According to r2SCAN+rVV10, Fr2ZnO2 (I4/mmm) has a volume of the unit cell of 275.7 Å³ and a number of atoms in the cell of 10.
At the DFT (PBEsol) level, LaFe2P2 (I4/mmm) shows a volume of the unit cell of 152.9 Å³ and a number of formula units Z of 2.
According to PBEsol+D3(BJ), LaBiO2I2 (P4mm) (remark: doubtful: it relaxed to a cell whose proportions differ from the given one's by over 8%) has a volume of the unit cell (6 atoms) of 139.4 Å³ and a volume per atom of 23.24 Å³.
According to r2SCAN+rVV10, Cd(NH3)4C2O4 (P-1) has a volume of the unit cell of 201.2 Å³ and a number of formula units Z of 1.
At the r2SCAN+D4 level, SrCu2O2 (I41/amd) shows a volume of the unit cell of 288.4 Å³, a number of atoms in the cell of 20 and a volume per atom of 14.42 Å³.
According to DFT (PBEsol), Cd5ZnS2Se4 (P3m1) has a volume of the unit cell of 313.0 Å³, a number of formula units Z of 1 and a volume per atom of 26.09 Å³.
According to DFT (PBEsol), TiMnCoPt (Pmmm) has a volume of the unit cell of 52.12 Å³ and a number of atoms in the cell of 4.
According to r2SCAN meta-GGA, La2AuO4 (I4/mmm) has a volume of the unit cell of 216.0 Å³ and a number of atoms in the cell of 14.
According to DFT-LDA, H2I3 (Fdd2) has a volume of the unit cell (40 atoms) of 1114 Å³ and a volume per atom of 27.84 Å³.
According to r2SCAN meta-GGA, Sr2SiSb4 (I-42d) has a volume of the unit cell (28 atoms) of 946.7 Å³.
According to r2SCAN meta-GGA, Ba2Pt4ZnSn3 (P-4m2) has a volume of the unit cell (Z = 1) of 235.8 Å³ and a volume per atom of 23.58 Å³.
According to r2SCAN meta-GGA, CrCuAlSi (P4/nmm) has a volume of the unit cell of 99.44 Å³ and a number of atoms in the cell of 8.
According to PET-OMAD-S (machine-learned potential), MgHfAs2 (R3m) has a volume of the unit cell (hexagonal axes, 12 atoms) of 246.4 Å³.
According to r2SCAN meta-GGA, Zn3In2Te6 (C2) has a volume of the unit cell (22 atoms) of 709.9 Å³.
At the r2SCAN meta-GGA level, Sn3SiSe8 (C222) shows a volume of the unit cell of 658.9 Å³ and a number of formula units Z of 2.
At the r2SCAN+rVV10 level, RbSc4Se5 (P-6m2) shows a volume of the unit cell of 227.2 Å³ and a number of formula units Z of 1.